DFT results

Q: What does r2SCAN meta-GGA give for amorphous Ni62Zr25Si13 (remark: a learned potential made the glass; not converged)?
A: The 300 K thermopower is 1.0 μV K⁻¹.